RuCrV₆ (P4/mmm, No. 123) by WC -> conventional cell volume (8 atoms) 101.4 Å³
Rb2PdH6 (Fm-3m) by MS1 -> conventional cell volume 635.1 Å³, number of atoms in the cell 36
Pt₄CoFeTa₂ (Cmmm, No. 65) by r²SCAN -> conventional cell volume 235.4 Å³, number of formula units Z 2
AuTeH (P-1, No. 2) by r2SCAN+D3(BJ) -> conventional cell volume 144.1 Å³, number of formula units Z 2
AlPN2 (P-4m2) by GGA-PBEsol -> conventional cell volume (4 atoms) 42.23 Å³, volume per atom 10.56 Å³
SiGeC₄P₈ (P-43m, No. 215) by GGA-PBE -> conventional cell volume 790.8 Å³, number of formula units Z 1, volume per atom 56.48 Å³
Pb3Sn3SeS5 (Cm) by r2SCAN+rVV10 -> conventional cell volume (24 atoms) 638.5 Å³, volume per atom 26.61 Å³
bismuth selenochloride (BiSeCl) (Pnma, No. 62) by PBE+D3(BJ) -> conventional cell volume (Z = 4) 328.6 Å³, volume per atom 27.38 Å³